1. Cs2LiMnO4 (Cmc21): r²SCAN+U critical temperature for antiferromagnetic order 1.2 K, MFA critical temperature T_c 1.8 K, Curie-Weiss temperature θ_CW -0.50 K, energy width of the spin-wave spectrum 0.63 meV, maximum magnon velocity 0.31 km s⁻¹, minimum spin-wave velocity 0.09 km s⁻¹
2. Cs2CrBr6 (Fm-3m): PBEsol magnetic moment 0.23 μ_B/atom
3. MgGa2H2F6 (P-3m1): r²SCAN+rVV10 F 2p orbital occupancy per atom 5.7, band center ε_2p − E_VBM of occupied F states -2.06 eV
4. Co25Ni4 (I-43m): r2SCAN magnetic moment 1.66 μ_B/atom